Simulation summary

At the r²SCAN level, neutral V(Sn) in SnGeI₄ (P2/m) (under tin-rich conditions) shows a defect formation energy of 1.5 eV.

At the r2SCAN+rVV10 level, the MgAg₂GeTe₄(011̄8) surface (R3̄m) shows a surface energy of 0.4 J/m².